InScZnO4 [#74] by r²SCAN → pressure coefficient of the band gap dE_g/dP 32.2 meV/GPa, calculated slope of E_g versus the natural logarithm of volume -5.16 eV, calculated direct-gap volume deformation potential a_V -4.72 eV, bulk modulus −V(∂P/∂V) 160 GPa
amorphous Si0.77Mg0.23O0.42N0.9 by r2SCAN+rVV10 (remark: a learned potential made the glass) → Cahill minimum lattice thermal conductivity at 300 K 1.5 W/(m K), high-temperature limit of the Cahill-Pohl minimum thermal conductivity 2.1 W/(m K), longitudinal acoustic velocity 8.67 km s⁻¹, transverse acoustic velocity 5.01 km s⁻¹
MgZnSnO4 [Imma] by r²SCAN → C11 235 GPa, C12 79.4 GPa, C13 115 GPa, C22 318 GPa, C23 122 GPa, C33 220 GPa
CaLiRb2Cl5 [#36] by r2SCAN+rVV10 → mean net atomic charge of Rb from Bader analysis 0.86 e, mean net atomic charge of Li from Bader analysis 0.90 e, mean net atomic charge of Ca from Bader analysis 1.59 e, mean net atomic charge of Cl from Bader analysis -0.84 e
Cu2Si3 [#164] by r²SCAN → volume per atom 14.6 A^3/atom
Ca5As3 [#193] by r2SCAN+rVV10 (remark: may be too low, without LO-TO splitting) → maximum phonon wavenumber 276 cm^-1
CdCs3Cl5 [#140], holes by r2SCAN with spin–orbit coupling (remark: The holes are so heavy that they may hop rather than move in bands, which the calculation assumes) → maximum power factor per unit relaxation time (PF/τ) at 300 K 13 ×10¹⁰ W/(m K² s), maximum power factor per unit relaxation time (PF/τ) at 600 K 11 ×10¹⁰ W/(m K² s), maximum power factor per unit relaxation time (PF/τ) at 900 K 9.6 ×10¹⁰ W/(m K² s)
Ca2SrBaTe4 [#10] by r2SCAN+rVV10 → electron band mass 0.40 m0
Sr2TeAt2 [#164] by r2SCAN+rVV10 shifted to the HSE06 gap → refractive index extrapolated to infinite wavelength 2.14, ion-clamped dielectric constant 4.59, index of refraction at 589 nm 2.26, birefringence Δn at long wavelengths 0.003, optical birefringence at 589 nm 0.006, Abbe's number 13
MgBiO3 [#146] by r2SCAN with spin–orbit coupling (remark: The undoped crystal's own electrons and holes change the coefficient by 10 μV/K or more up to 10¹⁸ per cm³ at 900 K, and the second set's often at heavier doping and lower temperature too. Those values hang on the gap, and on giving electrons and holes the same relaxation time. r2SCAN usually makes a gap too narrow. HSE06 gives these bands a gap of 1.97 eV) → conductivity-to-relaxation-time ratio (undoped, a direction, 900 K) 0.0035 ×10¹⁸ per Ω m s, ratio of c-axis electrical conductivity to relaxation time at 900 K without doping 0.0071 ×10¹⁸ per Ω m s
Cu2SiS3 [#36], at 300 K by r²SCAN → phonon thermal conductivity along the a axis 5.9 W/(m K), phonon thermal conductivity along b 5.8 W/(m K), κ_lat (c axis) 6.3 W/(m K) [observed: thermal conductivity 2.3 W/(m K) (high-temperature form, 300 K), thermal conductivity 2.3 W/(m K) (high-temperature allotrope, polycrystal, 298 K)]
ordered Zr0.5Ti1.5Bi [#12] by r²SCAN → DOS at E_F with SOC 0.50 per eV per atom
Hf4Cu2In5 [P2/m] by r²SCAN → D(E_F) 0.55 per eV per atom
Ba2PF [#166] by r²SCAN → net spin moment 0.00 μ_B/atom
Ga2Co3V [#123] by r²SCAN → minimum optical phonon frequency ω_min at the Γ point (imaginary modes negative) 114.2 cm^-1
MgCa2BaSi2O8 [#147] by r2SCAN with spin–orbit coupling → valence-band spin-splitting energy 0.00 meV, α (VB spin splitting) 0.00 eV Å, conduction-electron spin splitting 0.00 meV, conduction-band spin-splitting coefficient α 0.00 eV Å